Calculations on RuO2 (100) with a TiAl (101) overlayer with r²SCAN+rVV10 (remark: the interface didn't stay intact; this method failed its lab check) yield a work of separation of 6.04 J/m², a work of adhesion (at most twice the metal's surface energy) of 4.09 J/m² and a contact angle of 0 degrees.